* Ca2Al3O6 (space group I-43m), gap: HSE06, wavelength: 589, thickness: 500: r2SCAN with independent particles and HSE06's gap, at long wavelengths long-wave refractive index by independent particles 1.94, long-wave birefringence by independent particles 0.000
* strontium titanate (space group R-3c), gap: G0W0, wavelength: 193, thickness: 500: r2SCAN with independent particles and G0W0's gap, at long wavelengths long-wave refractive index by independent particles 2.20, long-wave birefringence by independent particles 0.002 [experiment: SrTiO3 (cubic perovskite, Pm-3m): refractive index = 2.38 (at 633 nm, 298 K); SrTiO3 (phase not stated): size of the birefringence = 0.0024 (single crystal, fully 18O-substituted, approximate low-temperature maximum, under 1.40 kV/cm along [110], rotating analyzer)]
* NaYVWO6 (space group P2_1), gap: own, wavelength: 589, thickness: 30: r2SCAN+U with independent particles and r2SCAN+U's gap, at long wavelengths long-wave refractive index by independent particles 2.69, long-wave birefringence by independent particles 0.152
* Zn16ReP7N24 (space group Pm), gap: own, wavelength: 589, thickness: 500: r2SCAN with independent particles and r2SCANh's gap, at long wavelengths long-wave refractive index by independent particles 2.26, long-wave birefringence by independent particles 0.036